At the GGA-PBEsol level, CsYTe2 (R3m, #160) shows a volume of the unit cell (hexagonal axes) of 453.1 Å³ and a number of atoms in the cell of 12.

At the PBEsol+D3(BJ) level, KZnBi (P4/nmm, #129) shows a conventional cell volume (6 atoms) of 166.0 Å³.

According to r²SCAN, HfMo4 (C2/m) has a conventional cell volume of 165.5 Å³, a number of atoms in the cell of 10 and a volume per atom of 16.55 Å³.

At the GGA-PBEsol level, Sr2HfPtO6 (C2/m, #12) shows a unit cell volume (Z = 2) of 255.4 Å³.

At the r²SCAN level, SrPb3 (Pm-3m, #221) shows a conventional cell volume of 125.4 Å³ and a number of formula units Z of 1.

At the GGA-PBEsol level, Zr3Pd4BiAs3 (I222, #23) shows a unit cell volume (22 atoms) of 459.6 Å³.

At the PBE+U level, Ca2NiWO6 (P2_1/c, #14) shows a unit-cell volume (20 atoms) of 238.4 Å³.

According to rVV10, C9H8BrNO2 (P-1, #2) has a conventional cell volume (42 atoms) of 426.0 Å³.

According to LDA, HfZn2 (P6/mmm, #191) has a conventional cell volume (3 atoms) of 46.73 Å³.

According to r²SCAN, 2H delafossite CuAlO2 has a unit cell volume (Z = 2) of 79.04 Å³.

At the r2SCAN+rVV10 level, In2CrTe4 (P-3m1) shows a volume of the unit cell of 230.6 Å³, a number of atoms in the cell of 7 and a volume per atom of 32.94 Å³.

At the r²SCAN level, La2Au2In (P4/mbm, #127) shows a unit cell volume of 267.5 Å³, a number of atoms in the cell of 10 and a volume per atom of 26.75 Å³.